Calculated properties

With r²SCAN, we obtain for tetragonal HfNi2Si2 (I4/mmm, #139) an average volume of hafnium atoms by Bader partitioning of 13.5 Å3, an average volume of nickel atoms by Bader partitioning of 12.7 Å3 and an average volume of silicon atoms by Bader partitioning of 13.9 Å3.

Calculations on rhombohedral RhCu (R-3m, #166) with r²SCAN yield an average volume per atom of 12.8 Å^3/atom.

Calculations on Zn2SnSiAs4 (I-4) (at 300 K) with r²SCAN yield an intragrain lattice thermal conductivity along a for a grain size of 100 nm of 6.3 W m-1 K-1, a b-axis κ_ph within one 100 nm crystallite of 6.3 W m-1 K-1 and a lattice thermal conductivity along the c axis within a single 100 nm grain of 5.2 W m-1 K-1.

With r2SCAN + SOC, we obtain for In4As3P (P-43m) (remark: The undoped crystal's own electrons and holes change the coefficient by 10 μV/K or more up to 10¹⁸ per cm³ at 600 K and up to 10¹⁹ at 900 K, and the second set's often at heavier doping and lower temperature too. Those values, of which some even have their sign reversed, hang on the gap, and on giving electrons and holes the same relaxation time. r2SCAN usually makes a gap too narrow. HSE06 gives these bands a gap of 0.57 eV) an intrinsic carrier concentration at 300 K of 5.2e+15 per cm³, an intrinsic carrier concentration at 600 K of 2.7e+17 per cm³ and an intrinsic carrier concentration at 900 K of 1.4e+18 per cm³.

Calculations on tetragonal Hg2GePo4 (I-4, #82) with r2SCAN+rVV10 yield an avg. Bader charge (Hg) of 0.00 e, an avg. Bader charge (Ge) of 0.19 e and an avg. Bader charge (Po) of -0.05 e.

With HSE, we obtain for tetragonal SrMnP (P4/nmm, #129) a density of states within about 0.4 eV of the Fermi energy of 0.357 states/eV per atom, a degree of spin polarisation around E_F of -30.38 % and a maximum atom-resolved spin moment of 2.333 μB.

With r²SCAN, we obtain for orthorhombic YNiIr2Si2 (Imma, #74) a G of 103 GPa, a Young modulus of 263 GPa, a negative ratio of transverse to axial strain of 0.28, a crystal density of 10.8 g/cm^3, a K of 197 GPa and a universal elastic anisotropy (A_U) of 0.20.

Calculations on tetragonal BaPd4P2 (P42/mnm, #136) with r²SCAN yield a free-carrier plasma energy without interband screening of 3.80 eV, a lowest bare plasma energy over all polarisations of 3.46 eV, an energy of the lowest-lying plasmon of 16.70 eV, a plasmonic quality factor −ε_1/ε_2 at 633 nm of 0.08, a solar absorptance at zero transmittance of 46 % and a VLT (10 nm film) of 37 %.